PBEsol with the coupling to phonons predicts that GaIn2 (I4/mcm, #140) has a γ of 5.83 mJ/(mol K²).